Simulation summary

Within r2SCAN, VRu3Si in Cmcm is found to have a CIE L* of 82, an a* of -1, a b* value of -1 and a chroma (C*ab) of 1.
Within r2SCAN, HfFe2P2 in P-3m1, trigonal is found to have a magnitude of the spin contribution to the iron magnetic moment in the presence of SOC of 1.93 μB.
cubic Si(110) covered by orthorhombic Sr2Ta2O7(010), lattice match 2 was studied in r2SCAN+rVV10, where its separation work equals 1.23 J/m², its shortest interfacial contact distance equals 1.78 Å and its potential step due to the interface dipole equals -1.38 eV.
Electrons in Sb2TeSe2 in R3m was studied in HSE06 + spin-orbit coupling, where its 600 K Seebeck coefficient when doped to 1e+18 carriers per cubic centimeter equals -215 uV/K, its 600 K Seebeck coefficient when doped to 1e+19 carriers per cubic centimeter equals -208 uV/K and its 600 K Seebeck coefficient when doped to 1e+20 carriers per cubic centimeter equals -100 uV/K.
LaMo2SiGeC in P4mm, tetragonal was studied in r2SCAN, where its stiffness matrix element C33 equals 273.8 GPa, its stiffness matrix element C44 equals 91.08 GPa, its ν_VRH equals 0.239, its polycrystalline longitudinal sound velocity equals 6.480 km s⁻¹, its S-wave velocity of the polycrystalline material equals 3.794 km s⁻¹ and its Debye temperature from elastic wave velocities equals 490.1 K.
Nd2NCl3 in Pbcn, orthorhombic was studied in r2SCAN, where its modulus of rigidity equals 24.2 GPa, its Young's modulus of elasticity equals 63.4 GPa, its Poisson's ratio ν equals 0.31, its crystallographic density Dx equals 4.67 g/cm^3, its bulk modulus (K) equals 55.7 GPa and its A^U equals 1.1.
Within r2SCAN, PtCo4 in I4/m is found to have a net magnetization of 1.6 μB per atom.
Within r2SCAN+rVV10, bismuth telluroiodide (BiTeI) in P3m1, trigonal is found to have a bismuth electric field gradient (Vzz) of 4.75 ×10²¹ V/m², a (Vxx − Vyy)/Vzz at the Bi site of 0.00, an absolute value of the nuclear quadrupole coupling constant of bismuth of 48.5 MHz, a frequency of the uppermost Bi NQR line of 8.09 MHz, a tellurium electric field gradient (Vzz) of -6.53 ×10²¹ V/m² and a (Vxx − Vyy)/Vzz at the Te site of 0.00.